## Nb₂NiGe₂ (space group C2/m, no. 12), (001) surface, 8.2 Å film
HSE results
work function φ: 4.05 eV

## KAg2Te2 (space group P21/m), (102) surface
r²SCAN+rVV10 results
work function φ: 4.28 eV